Simulation summary

Compound	Symmetry	Functional	Total magnetic moment per atom [Bohr magnetons per atom]
BaTa$_5$Ni$_3$	Pbcm, No. 57	DFT-r2SCAN	0.00
CuRuF6	P-1	r2SCAN+U	0.38
C$_{12}$H$_{14}$Cu$_3$N$_{16}$O$_6$	P$\bar{1}$, No. 2	r2SCAN+rVV10	0.06
Li$_2$VF$_6$	P4$_2$/mnm, No. 136	r2SCAN+U	0.11
Sr2MoO5	P4mm	DFT-r2SCAN	0.00
K$_2$MnZr$_3$S$_8$	R3m, No. 160	r2SCAN+rVV10	0.00
PaVO$_5$	Pbcm, No. 57	r2SCAN+U	0.00
MoSnO$_2$	C2/m, No. 12	rVV10	0.00